DFT results

When trigonal CaLa2Te3 (space group P-3m1) (+5.4% shear strain between [0001] and [1-100]) is calculated with HSE06, the frequency of the lowest Γ-point optical mode (negative values denote imaginary frequencies) is 66.54 cm^-1.

When HgHf2Ti (space group P4/mmm) is calculated with WC, the frequency of the lowest Γ-point optical mode (negative values denote imaginary frequencies) is 82.69 cm^-1.

When AuAgBr6 (space group P312) is calculated with PBEsol, the frequency of the lowest Γ-point optical mode (negative values denote imaginary frequencies) is 31.29 cm^-1.

When MgCd3Zn2O6 (space group P3m1) is calculated with PET-MAD-S 1.6 (machine-learned potential), the frequency of the lowest Γ-point optical mode (negative values denote imaginary frequencies) is 29.23 cm^-1, the mean phonon thermal conductivity κ_ph at a temperature of 300 K is 8.425 W/mK, the phonon thermal conductivity perpendicular to the c-axis at 300 K is 10.92 W/mK, the c-axis lattice thermal conductivity at 300 K is 3.434 W/mK and the lattice thermal conductivity (κ_xx + κ_yy + κ_zz)/3 at 300 K with one isotope per element is 8.802 W/mK.